First-principles data

- TbWB4 [#55], at a temperature of 300 K: r2SCAN meta-GGA median mean free path (MFP) of heat-conducting phonons 240 nm, median phonon group velocity (heat-carrying modes) 3.8 km s⁻¹, median lifetime of heat-carrying phonons 65 ps
- La6CrGe2S14 [#1], at a temperature of 300 K: r2SCAN meta-GGA median mean free path (MFP) of heat-conducting phonons 52 nm, median phonon group velocity (heat-carrying modes) 2.6 km s⁻¹, median lifetime of heat-carrying phonons 15 ps
- Cu2MgO4 [#141], at a temperature of 300 K: r2SCAN meta-GGA median mean free path (MFP) of heat-conducting phonons 45 nm, median phonon group velocity (heat-carrying modes) 4.1 km s⁻¹, median lifetime of heat-carrying phonons 11 ps
- Mg2(SeO3)F2 [Pnma], at 600 K: r2SCAN meta-GGA median mean free path (MFP) of heat-conducting phonons 13 nm, median phonon group velocity (heat-carrying modes) 3.2 km s⁻¹, median lifetime of heat-carrying phonons 3.5 ps
- Ti(AsO4)F [#15], at a temperature of 600 K: r2SCAN meta-GGA median mean free path (MFP) of heat-conducting phonons 5.1 nm, median phonon group velocity (heat-carrying modes) 3.0 km s⁻¹, median lifetime of heat-carrying phonons 1.9 ps
- ZnInGaTe4 [#82], at a temperature of 300 K: r2SCAN+rVV10 median mean free path (MFP) of heat-conducting phonons 73 nm, median phonon group velocity (heat-carrying modes) 1.6 km s⁻¹, median lifetime of heat-carrying phonons 42 ps
- Rb2Nb6VCl18 [#148], at a temperature of 600 K: r2SCAN+U median mean free path (MFP) of heat-conducting phonons 17 nm, median phonon group velocity (heat-carrying modes) 2.0 km s⁻¹, median lifetime of heat-carrying phonons 7.5 ps
- CrSnSbO6 [#102], at a temperature of 300 K: r2SCAN+U median mean free path (MFP) of heat-conducting phonons 130 nm, median phonon group velocity (heat-carrying modes) 3.9 km s⁻¹, median lifetime of heat-carrying phonons 30 ps